Calculated properties

monoclinic Sr-Ir compound Sr2Ir (C2/m)
functional: r²SCAN
Drude plasma energy ħΩ_p: 2.63 eV
√⟨v_F²⟩: 4.15 ×10⁵ m/s
product of resistivity and mean free path: 30.7 ×10⁻¹⁶ Ω m²
plasma frequency along the direction where it is lowest: 2.14 eV
largest principal value of ωp: 3.37 eV
ρ × λ (best axis): 18.8 ×10⁻¹⁶ Ω m²